Q: What does r²SCAN give for ZnSiCl6 (space group P3)?
A: The unit cell volume is 529.9 Å³ and the number of formula units Z is 3.

Task: estimate the PBE+rVV10L result for SnGeSi2O8 (space group Cmm2).
Answer: volume of the conventional unit cell 226.7 Å³ and number of atoms in the cell 24

Task: estimate the PET-OMat-S (machine-learned potential) result for Pt5SiP (space group P4/mmm).
Answer: unit cell volume 106.8 Å³, number of formula units Z 1 and volume per atom 15.25 Å³

Q: What does PET-MAD-S 1.6 (machine-learned potential) give for RuCoSi2 (space group P4mm)?
A: The volume of the unit cell is 47.91 Å³ and the number of atoms in the cell is 4.

Q: What does r²SCANh give for LuBO3 (space group Cmc21)?
A: The unit cell volume (20 atoms) is 198.4 Å³ and the volume per atom is 9.920 Å³.

Q: What does revTPSS give for B2 SiRu?
A: The volume of the unit cell (2 atoms) is 24.72 Å³ and the volume per atom is 12.36 Å³.

Q: What does PBEsol+D3 give for β-indium(II) selenide?
A: The volume of the unit cell is 224.3 Å³ and the number of atoms in the cell is 8.

Task: estimate the PBEsol result for Be3Pd2Y (space group P6/mmm).
Answer: volume of the conventional unit cell (Z = 1) 83.10 Å³ and volume per atom 13.85 Å³

Task: estimate the PBE result for PtIrSi2 (space group P2_1/m).
Answer: unit cell volume (Z = 2) 119.4 Å³ and volume per atom 14.92 Å³

Q: What does r²SCAN give for CsAg3F6 (space group P1)?
A: The unit-cell volume is 169.8 Å³ and the number of atoms in the cell is 10.

Task: estimate the r²SCAN result for Ti3MoN5 (space group P-6m2).
Answer: cell volume 94.77 Å³ and number of atoms in the cell 9

Q: What does r²SCAN+rVV10 give for Ga2InSc6S3 (space group C2/m)?
A: The cell volume is 469.4 Å³ and the number of atoms in the cell is 24.